{"formula": "I1 O3 Rb1", "sg": "R3m, No. 160", "xc": "r2SCAN", "unit cell volume (hexagonal axes, Z = 3) [Å³]": 280.7}
{"formula": "Ge1 Ru1", "sg": "Pm-3m, No. 221", "xc": "PBE", "unit cell volume (Z = 1) [Å³]": 27.96, "volume per atom [Å³]": 13.98}
{"formula": "Ba1 I6 K1 Rb1 Sr1", "sg": "R3, No. 146", "xc": "WC", "volume of the unit cell (hexagonal axes) [Å³]": 1502, "number of formula units Z": 3, "volume per atom [Å³]": 50.07}
{"formula": "B2 La1 O6 Sc1", "sg": "C2, No. 5", "xc": "r2SCAN", "volume of the unit cell (40 atoms) [Å³]": 468.8, "volume per atom [Å³]": 11.72}
{"formula": "B2 C2 Mo3 Zr1", "sg": "Amm2, No. 38", "xc": "r2SCAN", "unit cell volume [Å³]": 176.0, "number of formula units Z": 2, "volume per atom [Å³]": 11.00}
{"formula": "Ba3Au2O6", "sg": "Pmmm", "xc": "r²SCAN+rVV10", "volume of the unit cell (Z = 1) [Å³]": 196.9}
{"formula": "Cd1 Te2 Zn1", "sg": "P3m1, No. 156", "xc": "PBE", "cell volume V [Å³]": 130.1, "number of formula units Z": 1, "volume per atom [Å³]": 32.53}
{"formula": "As1 Ba2 Bi1 O2 Te3", "sg": "Cm, No. 8", "xc": "r2SCAN", "unit-cell volume (18 atoms) [Å³]": 530.6}
{"formula": "Ag3 Mg1 Zn3", "sg": "P63/m, No. 176", "xc": "PBEsol", "cell volume V [Å³]": 218.9, "number of formula units Z": 2}
{"formula": "Eu1 Ge1 Li2 S1 Se3", "sg": "Cm, No. 8", "xc": "r2SCAN", "conventional cell volume (16 atoms) [Å³]": 367.0, "volume per atom [Å³]": 22.94}
{"formula": "antifluorite Li2Se", "sg": "Fm-3m", "xc": "PBEsol", "unit cell volume (Z = 4) [Å³]": 210.3}
{"formula": "Zn5Se4Te", "sg": "Imm2", "xc": "optB88-vdW", "cell volume V [Å³]": 499.3, "number of atoms in the cell": 20}
{"formula": "Cd2 N3 Ta1", "sg": "Cmc21, No. 36", "xc": "PET-OMAD-S (machine-learned potential)", "unit-cell volume [Å³]": 363.4, "number of atoms in the cell": 24}
{"formula": "Au3 Ni1", "sg": "P63/mmc, No. 194", "xc": "r²SCAN+rVV10", "cell volume [Å³]": 124.5, "number of atoms in the cell": 8, "volume per atom [Å³]": 15.57}
{"formula": "zinc-blende BP", "sg": "F-43m", "xc": "PBEsol", "volume of the unit cell [Å³]": 92.38, "number of atoms in the cell": 8}
{"formula": "Ge2 Se5 Si3", "sg": "P-1, No. 2", "xc": "r²SCAN+rVV10", "cell volume [Å³]": 1490, "number of atoms in the cell": 60}